Mg₄Ru₂GeSi (P-6m2, no. 187) / r²SCAN / unscreened plasma energy of free electrons 5.17 eV / least unscreened plasma energy over polarisations 3.16 eV / lowest plasmon 16.79 eV / plasmonic quality −ε1/ε2 at 633 nm 0.31 / sunlight absorbed by an opaque piece 45 %